DFT results

According to DFT (r2SCAN), LaCeS2F2 (P4mm, tetragonal) has a magnetisation of 0.10 T.
According to r2SCAN+U, NaPuVF6 (P-31c, trigonal) has a magnetisation of 0.70 T.
At the DFT (r2SCAN) level, Sr2YIrO6 (Fm-3m) shows a magnetisation of 0.17 T and a spin polarisation at Fermi level of -100 %.
According to DFT (r2SCAN), Ce2PuTaN5 (Cmc21) has a magnetisation of 0.53 T and a spin polarisation at Fermi level of 98 %.
At the DFT (r2SCAN) level, Ba4IrIn (C2/c, monoclinic) shows a magnetisation of 0.003 T and a spin polarisation at Fermi level of 34 %.
At the DFT (r2SCAN) level, Pb2CdOsO6 (P21/c) shows a magnetisation of 0.17 T and a spin polarisation at Fermi level of 100 %.
According to DFT (r2SCAN), V4SnC2As (P-6m2) has a magnetisation of 0.12 T and a spin polarisation at Fermi level of 10 %.
At the DFT (r2SCAN) level, CsPu(SO4)2 (P-1, triclinic) shows a magnetisation of 0.28 T.
At the DFT (r2SCAN) level, Y8ZnC4 (C2/m, monoclinic) shows a magnetisation of 0.048 T and a spin polarisation at Fermi level of 30 %.
At the r2SCAN+U level, CuMnAm2O6 (P21/c, monoclinic) shows a magnetisation of 1.41 T and a spin polarisation at Fermi level of 100 %.
According to DFT (r2SCAN), Ni3Ir2Ga3 (Cmmm, orthorhombic) has a magnetisation of 0.085 T and a spin polarisation at Fermi level of -28 %.
At the DFT (r2SCAN) level, PuP (plutonium monophosphide) (Fm-3m, cubic) shows a magnetisation of 1.24 T. Experimentally, PuP (Fm-3m) has a saturation moment per atom of 0.25 μB (NaCl type, approximate).
At the DFT (r2SCAN) level, LiLaAmSbO6 (P-1, triclinic) shows a magnetisation of 0.55 T.
According to DFT (r2SCAN), NbMnNiPt (Pmmm, orthorhombic) has a magnetisation of 0.40 T and a spin polarisation at Fermi level of -88 %.
According to DFT (r2SCAN), LiCa4F10 (C2/m, monoclinic) has a magnetisation of 0.061 T.
According to DFT (r2SCAN), Ca4IrO6 (R-3c, rhombohedral) has a magnetisation of 0.083 T and a spin polarisation at Fermi level of -100 %.
At the DFT (r2SCAN) level, Y3SnCN (P-3m1, trigonal) shows a magnetisation of 0.024 T and a spin polarisation at Fermi level of -47 %.
According to r2SCAN+U, RbMnCrF6 (P312, trigonal) has a magnetisation of 0.61 T.
According to DFT (r2SCAN), Co2Ni5Ir (Immm, orthorhombic) has a magnetisation of 1.06 T and a spin polarisation at Fermi level of -62 %.
According to r2SCAN+U+rVV10, CuSO4·5H2O (P-1, triclinic) has a magnetisation of 0.067 T.
At the DFT (r2SCAN) level, Sr2CaNbO6 (P21/c, monoclinic) shows a magnetisation of 0.081 T and a spin polarisation at Fermi level of -100 %.
According to DFT (r2SCAN), Zr3Co8Pt (R3m, rhombohedral) has a magnetisation of 0.75 T and a spin polarisation at Fermi level of -36 %.
At the r2SCAN+U level, Ca2NiFeO6 (C2/m) shows a magnetisation of 0.45 T and a spin polarisation at Fermi level of 86 %.
At the r2SCAN+U level, Sr2FeSnO6 (P4/mmm, tetragonal) shows a magnetisation of 0.37 T and a spin polarisation at Fermi level of 100 %.